First-principles data

formula	symmetry	case	method	remark	result	experimental value
PdNb	No. 129	-	HSE06 hybrid DFT	doubtful: it includes the strain energy of another functional's geometry	formation energy from the elements -0.39 eV atom⁻¹	-
2H-WS2	P63/mmc	Mg on W's site, in the growth that favours it most	r²SCAN+rVV10 with HSE06 band edges	further charges may be stable	defect formation energy at the valence band maximum (q = +1) 4.23 eV; defect formation energy at the valence band maximum (q = 0) 3.78 eV; defect formation energy at the valence band maximum (q = -1) 4.10 eV; defect formation energy at the valence band maximum (q = -2) 5.04 eV	-
SnIn<sub>2</sub>MgN<sub>4</sub>	No. 121	lattice fixed to that of MgGa<sub>2</sub>SnN<sub>4</sub>	HSE06 hybrid DFT	-	min. optical phonon freq. at Γ (imag. as negative) 133.0 cm^-1	-
Bi<sub>3</sub>TeO<sub>9</sub>B	No. 173	N substitutional on O (NO), 6c position, (x, y, z) = (0.12, 0.58, 0.72), growth chemical potentials minimizing the defect's E<sub>form</sub>	r²SCAN with HSE06 band edges	-	formation energy (E<sub>F</sub> = E<sub>g</sub>/2) 3.12 eV	-
Be3Mg3S5Te	P3m1	-	r2SCAN meta-GGA	-	min. optical phonon freq. at Γ (imag. as negative) 43.00 cm^-1	-
beta-Mo<sub>3</sub>Gd<sub>2</sub>O<sub>12</sub>	No. 113	-	r2SCAN meta-GGA	-	G-modulus 31 GPa; elastic modulus (E) 79 GPa	-
V<sub>3</sub>P	No. 82	-	r2SCAN meta-GGA	-	formation energy from the elements -0.72 eV atom⁻¹	-
CuPdMg<sub>2</sub>	No. 123	-	r2SCAN meta-GGA	-	Pd 4d PDOS at E<sub>F</sub> (states/eV/Pd atom) 0.18; Cu 3d PDOS at E<sub>F</sub> (states/eV/Cu atom) 0.063	-
SmCo3B2	No. 191	-1.2% uniaxial strain along [0001]	GGA-PBEsol	-	lattice parameter a 5.074 Å; unit-cell edge length c 2.857 Å; volumetric mass density 9.092 g/cm3; average nearest-neighbor distance 2.181 Å; minimum first-shell coordination distance d<sub>min</sub> of Sm 2.857 Å; maximum first-shell bond length around samarium 2.930 Å	unstrained SmCo3B2 (P6/mmm): a = 5.101 Å (298 K)
AsSeCl	No. 186	freestanding sheet, 3 monolayers	DFT-LDA	-	cleavage energy E<sub>cl</sub> 0.31 J m-2	-
K6MgO4	P63mc	-	r2SCAN meta-GGA	-	maximum longitudinal piezoelectric stress coefficient 0.17 C m⁻²; largest longitudinal piezoelectric modulus d 3.7 pC/N; maximum shear piezoelectric response d<sub>shear</sub> 3.9 pC/N; magnitude of the piezoelectric charge constant under hydrostatic pressure 0.2 pC/N; maximum longitudinal g coefficient 49.4 mV m/N; square of the maximum thickness-mode electromechanical coupling factor 0.6 %	-
Ga<sub>2</sub>Zn<sub>2</sub>La	No. 129	-	r2SCAN meta-GGA	-	reflectance at a wavelength of 450 nm 55 %; reflectance at a wavelength of 550 nm 57 %; reflectance at a wavelength of 633 nm 56 %; reflectance at a wavelength of 650 nm 56 %	-